Simulation summary

formula	space group	theory	electron density-of-states effective mass [m₀]	NC (300 K) [cm⁻³]	energy difference from the first conduction band to the next with the same spin [eV]	hole eff. mass [m₀]	mh* (DOS) [m₀]	NV (300 K) [cm⁻³]
TlBaSrYCu2O7	Pm	r²SCAN	1.7	5.5e+19	0.14	0.64	2.1	7.4e+19